Simulation summary

| crystal | space group | system | functional | remark | result |
|---|---|---|---|---|---|
| NiRh2Ge | Fmmm | - | r2SCAN meta-GGA | - | density of states at the Fermi energy 0.76 per eV per atom |
| RaZnAm2O5 | I4/mcm | - | HSE06 hybrid DFT | - | calculated band gap 2.62 eV |
| ordered Cd0.5Zn0.5Te | R3m | In atom occupying a Cd lattice site (InCd) | r²SCAN+rVV10 with HSE06 band edges | further charges may be stable | trap level E_t − E_v (1-/1+) 1.66 eV; trap depth E_c − E_t (1-/1+) 0.03 eV |
| Li2B2Se5 | C2/c | - | r2SCAN meta-GGA | - | incompressibility 46 GPa |
| ordered In0.2Al0.8N | I-4m2 | temperature: 300 | HSE06 hybrid DFT | - | κ_L,c (300 K, BTE, HSE06) 42.25 W m-1 K-1 |
| W6VO12 | R3 | - | r²SCANh | - | heat of formation -2.06 eV per atom |
| SiPS | Pnma | temperature: 300 | Boltzmann equation in PET-MAD, on a structure that the potential relaxed and DFT didn't | - | relative coherence contribution to the lattice thermal conductivity at room temperature (BTE, machine-learned potential) 0.73 %; 4-phonon scattering normalised by total scattering for heat-transporting modes at room temperature (phonon Boltzmann equation, MLFF) 6.5 %; phonon mean free path at 50% cumulative lattice thermal conductivity at room temperature (BTE, machine-learning potential) 90.5 nm; κ_ph(300 K) along a from Boltzmann transport with a machine-learned force field 6.31 W m-1 K-1; lattice thermal conductivity along the b axis at room temperature from the Boltzmann transport equation with a machine-learning potential 43.93 W m-1 K-1; lattice contribution to the c-axis thermal conductivity at room temperature from Boltzmann transport theory with a machine learning potential (MLP) 9.63 W m-1 K-1 |
| NiS (11-20) deposited on HfW2 (100) | - | - | r²SCAN+rVV10 | - | shortest film–substrate distance 2.35 Å; contact potential difference Φ(film) − Φ(substrate) 1.87 eV |
| Rh5Nb4As5 | I-4 | - | r2SCAN meta-GGA | - | incompressibility 162 GPa |
| PbGe2 | I4_1/amd | - | DFT (PBEsol) | metallic, and in good metals electrons carry most of the heat; the lattice part leaves out scattering by electrons, so may be too high | frequency of the lowest Γ-point optical mode (negative values denote imaginary frequencies) 31.57 cm⁻¹; mean phonon thermal conductivity κ_ph at a temperature of 300 K 8.023 W m-1 K-1; phonon thermal conductivity perpendicular to the c-axis at room temperature 8.631 W m-1 K-1; direction-averaged lattice contribution to the thermal conductivity at room temperature with every element isotopically pure 8.182 W m-1 K-1 |
| Al4CaS7 | Pmn2_1 | Tb atom occupying a Ca lattice site (TbCa) | HSE06 hybrid DFT | 4f levels left out | trap level E_t − E_v (0/1+) 3.48 eV; trap depth E_c − E_t (0/1+) 1.04 eV; trap level E_t − E_v (1-/0) 3.95 eV; trap depth E_c − E_t (1-/0) 0.57 eV |
| double perovskite TaScBa2O6 | - | neutral Ta vacancy (VTa), Ta-rich regime | r2SCAN meta-GGA | - | unrelaxed defect formation energy 20.13 eV; ΔM_tot 1 μB |
| Pd6In5Ga | Cmmm | - | r2SCAN meta-GGA | - | ε_1 at 633 nm -4.1; imaginary part of the dielectric constant at a wavelength of 633 nm 7.2 |
| Na2WCl6 | P21/c | - | r²SCAN+U+rVV10 | - | Curie-Weiss temperature θ_CW -4.1 K |
| 94.7SiO2-5.3B2O3 glass (mol%) | - | - | r²SCAN+rVV10 | a learned potential made the glass | gravimetric density 2.159 g/cm^3; Young's modulus (Y) 58.911 GPa; avg. CN of cations 3.906; avg. bond length 1.602 Å; energy of formation from the elements -2.921 eV per atom |
| CsAlThS4 | P21/m | - | r2SCAN meta-GGA | - | r²SCAN bandgap excluding SOC 2.79 eV |
| Ti2IrAu | P4/mmm | - | r2SCAN meta-GGA | - | Néel temperature 190 K; mean-field ordering temperature 312 K; Curie-Weiss temperature θ_CW 202 K; energy width of the spin-wave spectrum 527 meV; maximum magnon propagation speed 23 km s⁻¹ |
| ordered GaAs0.8P0.2 | I-4 | - | r²SCAN+rVV10 | - | total magnetic moment per atom 0.00 μ_B/atom |
| BaIrPd2Ga4 | R-3m | - | r2SCAN meta-GGA | - | absorptive part of the interband relative permittivity at 0.5 eV 19; absorptive part of the interband relative permittivity at 0.75 eV 22; absorptive part of the interband relative permittivity at 1 eV 24; absorptive part of the interband relative permittivity at 1.25 eV 23; absorptive part of the interband relative permittivity at 1.5 eV 18; absorptive part of the interband relative permittivity at 2 eV 13 |
| TiReSSe3 | P3m1 | - | r²SCAN+rVV10+SOC | - | total magnetic moment per atom 0.16 μ_B/atom |
| BaCaIn2I6 | R3 | - | r²SCAN+rVV10 | - | mean atoms-in-molecules (AIM) charge on Ba 1.51 e; mean atoms-in-molecules (AIM) charge on Ca 1.53 e; mean atoms-in-molecules (AIM) charge on In 0.65 e; mean atoms-in-molecules (AIM) charge on I -0.72 e |
| NaNdTiO4 | P4/nmm | Co on Ti's site | r²SCAN with HSE06 band edges | further charges may be stable; The perfect crystal gains by a distortion that a defect or a carrier set off in another calculation, so it is probably unstable at 0 K, and these numbers are for the undistorted form | no-phonon line energy for electron trapping by the defect in charge state +1 3.05 eV |
| CuPd7As2 | I4/mmm | - | r2SCAN meta-GGA | - | absorptive part of the interband relative permittivity at 3 eV 12; absorptive part of the interband relative permittivity at 5 eV 5.2 |
| L12 PtFe3(1 1 1) surface | Pm-3m | - | r2SCAN meta-GGA | - | work function φ 4.87 eV |
| La6Ge3S14 | P3 | - | r²SCAN+SOC | - | Seebeck coefficient S (undoped, DOS scattering, 900 K) -547 μV K⁻¹ |
| Mg11La | I4_1/amd | - | r2SCAN meta-GGA | - | volume-normalised absorption cross-section of a small spherical particle in water over 400–700 nm 11 μm²/μm³; volume-normalised absorption cross-section of a small spherical particle in water over 700–1350 nm 2.4 μm²/μm³ |
| La6GeAs2Se3 | C2/m | - | r²SCAN+rVV10 | - | number of 5d electrons per lanthanum atom in filled states 2.0; number of 4f electrons per lanthanum atom in filled states 0.2; E_F-referenced center of mass of the occupied La 4f partial DOS -2.19 eV; number of 4s electrons per germanium atom in filled states 1.3; E_F-referenced center of mass of the occupied Ge 4s partial DOS -7.61 eV; number of 4p electrons per germanium atom in filled states 3.0 |
| Sn2RuLa5 | Pbam | - | r2SCAN meta-GGA | - | mean interband ε″ (800–2500 nm) 26 |
| RbH (100) deposited on Ca4Bi2O (001) | - | - | r²SCAN+rVV10 | - | work of separation (WoS) 0.439 J m⁻²; shortest film–substrate distance 2.36 Å; interface dipole Δ -2.68 eV |
| AlB2-type yttrium diboride | - | - | r2SCAN meta-GGA | - | superconducting gap parameter Δ 0.13 meV; relative width of the superconducting gap distribution 76 %; superconducting London penetration depth 45 nm; coherence length 740 nm; electronic specific heat coefficient γ including electron-phonon enhancement 2.8 mJ/(K² mol of formula units); sum of the spin-up and spin-down DOS at the Fermi energy 0.28 per eV per atom |
| SnLaTe | P4/nmm | - | r²SCAN+rVV10 | - | incompressibility 53 GPa |
| ordered Mg0.5Zn0.5Se | Pmc2_1 | - | r²SCAN+rVV10 and r²SCAN | - | maximum TSM electromechanical coupling k² 1.9 %; thin-film piezo coefficient e31f (max.) 0.26 C/m2; largest energy harvesting figure of merit e_31,f²/ε 1.0 GPa |